Calculated properties

Ruddlesden-Popper Sr2TiO4 in I4/mmm, No. 139 (+0.5% biaxial strain in the (110) plane) was studied in rigid-ion Morse (force field), where its lowest zone-centre optic mode frequency (negative when imaginary) equals 105.4 1/cm.
Within hybrid DFT (HSE06), NbTiGe in I4/mmm is found to have a lowest zone-centre optic mode frequency (negative when imaginary) of 107.5 1/cm.
PtTe2 in P-3m1, No. 164 (+1.5% shear strain between [1-100] and [11-20]) was studied in DFT (r2SCAN), where its lowest zone-centre optic mode frequency (negative when imaginary) equals 108.6 1/cm.
Within PET-OMat-S (machine-learned potential), In3Al2As3Sb2 in R3m, No. 160 is found to have a lowest zone-centre optic mode frequency (negative when imaginary) of 28.03 1/cm.
In2GaAl2P5 in I-4m2 (+2.25% shear strain between [110] and [001]) was studied in DFT (r2SCAN), where its lowest zone-centre optic mode frequency (negative when imaginary) equals 61.65 1/cm, its mean electronic dielectric constant ε∞ equals 8.599 and its n∞ (orientational average) equals 2.932.
Nb2Pd3 in Immm, No. 71 was studied in DFT-PBEsol, where its lowest zone-centre optic mode frequency (negative when imaginary) equals 90.61 1/cm.
Ga4Al2PSb5 in P3m1, No. 156 was studied in DFT-PBEsol, where its lowest zone-centre optic mode frequency (negative when imaginary) equals 29.47 1/cm.
InVO4 in I41/a, No. 88 (on the lattice of ScVO4) was studied in DFT-PBEsol, where its lowest zone-centre optic mode frequency (negative when imaginary) equals 138.4 1/cm, its mean electronic dielectric constant ε∞ equals 6.031, its n∞ (orientational average) equals 2.456 and its optical birefringence (extraordinary minus ordinary) equals -0.128.
Within DFT-PBEsol, ZrCoNi4 in F-43m, No. 216 (at 2.5 GPa) is found to have a lowest zone-centre optic mode frequency (negative when imaginary) of 104.2 1/cm.
Y4SiGeS2 in I-4m2 was studied in PET-OMat-S (machine-learned potential), where its lowest zone-centre optic mode frequency (negative when imaginary) equals 97.15 1/cm.
Within DFT (r2SCAN), Na2MgZrS4 in P2/m, No. 10 (on the lattice of Na2MgZrSe4) is found to have a lowest zone-centre optic mode frequency (negative when imaginary) of 40.76 1/cm, a mean electronic dielectric constant ε∞ of 5.161 and a n∞ (orientational average) of 2.272.
Within MACE-MPA-0 (machine-learned potential), Mg2LaNbO6 in C2/m, No. 12 is found to have a lowest zone-centre optic mode frequency (negative when imaginary) of -136.1 1/cm.
Within MACE-MPA-0 (machine-learned potential), MgRuGa in Pmmm, No. 47 (+0.8% biaxial strain in the (100) plane) is found to have a lowest zone-centre optic mode frequency (negative when imaginary) of 138.4 1/cm.
Y2Ir2In in Immm (-3% biaxial strain in the (100) plane) was studied in DFT-PBEsol, where its lowest zone-centre optic mode frequency (negative when imaginary) equals 70.76 1/cm.
Within DFT-PBEsol, LaY3Pd4O10 in Pm, No. 6 (+2.4% biaxial strain in the (001) plane, other dimensions held) is found to have a lowest zone-centre optic mode frequency (negative when imaginary) of 85.13 1/cm.
La5Ag in P4/mmm was studied in hybrid DFT (HSE06), where its lowest zone-centre optic mode frequency (negative when imaginary) equals 41.27 1/cm.
LaRh2Si2N in I4/mmm, No. 139 was studied in HISS, where its lowest zone-centre optic mode frequency (negative when imaginary) equals 111.8 1/cm.
Within DFT-PBEsol, AgSc2AsSe2 in I-4m2, No. 119 (+3% uniaxial strain along [100]) is found to have a lowest zone-centre optic mode frequency (negative when imaginary) of 19.73 1/cm, a mean electronic dielectric constant ε∞ of 8.185 and a n∞ (orientational average) of 2.861.
Within DFT-PBEsol, SnGeTiO6 in P312, No. 149 is found to have a lowest zone-centre optic mode frequency (negative when imaginary) of 106.7 1/cm, a mean electronic dielectric constant ε∞ of 5.498, a n∞ (orientational average) of 2.345 and an optical birefringence (extraordinary minus ordinary) of -0.176.
Ga5P4As in R3m, No. 160 was studied in PET-OMat-S (machine-learned potential), where its lowest zone-centre optic mode frequency (negative when imaginary) equals 50.93 1/cm, its directionally averaged lattice thermal conductivity κL at 300 K equals 35.59 W m-1 K-1, its lattice thermal conductivity κ⊥ (normal to c) at 300 K equals 40.55 W m-1 K-1, its lattice thermal conductivity κL along c at 300 K equals 25.68 W m-1 K-1 and its isotopically pure lattice thermal conductivity κ_pure at 300 K, averaged over x, y and z equals 36.92 W m-1 K-1.
Ti3Ag in Pm-3n, No. 223 (-3% biaxial strain in the (001) plane) was studied in EAM (force field), where its lowest zone-centre optic mode frequency (negative when imaginary) equals 60.03 1/cm.
Ru3PtNi2 in P3m1 was studied in DFT (r2SCAN), where its lowest zone-centre optic mode frequency (negative when imaginary) equals 62.16 1/cm.
Within hybrid DFT (HSE06), NaRa2O6Br in Fm-3m (-1% biaxial strain in the (001) plane) is found to have a lowest zone-centre optic mode frequency (negative when imaginary) of 90.49 1/cm.
InAlAsSb in Pmm2 (+2.4% uniaxial strain along [010], other dimensions held) was studied in MACE-MPA-0 (machine-learned potential), where its lowest zone-centre optic mode frequency (negative when imaginary) equals 40.27 1/cm.
Within MACE-MPA-0+D3(BJ) (machine-learned potential), Al8P5Sb3 in Pm is found to have a lowest zone-centre optic mode frequency (negative when imaginary) of 48.21 1/cm.
SrAgBi in P63mc was studied in rev-vdW-DF2, where its lowest zone-centre optic mode frequency (negative when imaginary) equals 52.53 1/cm.
Within DFT-PBEsol, Hg4BeSe2Te3 in Imm2 is found to have a lowest zone-centre optic mode frequency (negative when imaginary) of 10.85 1/cm.
MgGa4O7 in C2/c, No. 15 (at 6 GPa) was studied in DFT-PBEsol, where its lowest zone-centre optic mode frequency (negative when imaginary) equals 32.23 1/cm, its mean electronic dielectric constant ε∞ equals 3.493 and its n∞ (orientational average) equals 1.869.
Within DFT-PBEsol, NaAl2S3I in Cm (-2.25% biaxial strain in the (001) plane) is found to have a lowest zone-centre optic mode frequency (negative when imaginary) of 37.34 1/cm, a mean electronic dielectric constant ε∞ of 4.148 and a n∞ (orientational average) of 2.037.
ZrNi6Al in P4/mmm, No. 123 (at 16 GPa) was studied in DFT-PBEsol, where its lowest zone-centre optic mode frequency (negative when imaginary) equals 161.4 1/cm.
MgHg2ZnSe4 in R3m (+2.4% uniaxial strain along [0001]) was studied in GAM, where its lowest zone-centre optic mode frequency (negative when imaginary) equals 21.35 1/cm.
Ga2AsTe in R-3m was studied in DFT-PBEsol, where its lowest zone-centre optic mode frequency (negative when imaginary) equals 67.65 1/cm.